BeMgTe2 [No. 31] / r2SCAN+rVV10 and r2SCAN / main Raman peak position: 121 1/cm / Raman peak area percent (strongest line): 39 / absolute Raman scattering efficiency of the strongest line: 250 ×10⁻⁹ per cm per sr / Raman scattering efficiency integrated over the whole spectrum: 650 ×10⁻⁹ per cm per sr / directionally averaged high-frequency permittivity: 5.95
InVO4 [Cmcm] / r2SCAN meta-GGA / main Raman peak position: 930 1/cm / Raman peak area percent (strongest line): 33 / absolute Raman scattering efficiency of the strongest line: 250 ×10⁻⁹ per cm per sr / Raman scattering efficiency integrated over the whole spectrum: 780 ×10⁻⁹ per cm per sr / directionally averaged high-frequency permittivity: 3.86